When rhombohedral CsPt2Te3 (R-3m, rhombohedral) is calculated with r²SCAN with spin-orbit coupling, the band gap by r2SCAN with spin-orbit coupling is 0.59 eV.